Simulation summary

Task: estimate the r2SCAN result for Ti$_6$Ir$_2$N in C2/m.
Answer: ρλ figure of merit along the worst transport axis 15.4 ×10⁻¹⁶ Ω m²

Q: What does r²SCAN+rVV10 give for paraelectric antimony sulfide iodide in Pnma?
A: The calculated volume deformation potential of the minimum direct band gap is 0.92 eV and the bulk modulus under hydrostatic loading is 20.1 GPa.